Within DFT-PBEsol, a (110)-oriented PdCaSi3 surface in I4mm is found to have a surface energy σ of 1.1 J m⁻².

Within DFT-r2SCAN, Sc2YN3 in Immm is found to have a Fröhlich coupling constant α for holes of 0.860, a binding energy of the hole polaron of 62 meV, a polaronic hole mass of 0.54 m_e and an average LO phonon energy of 71 meV.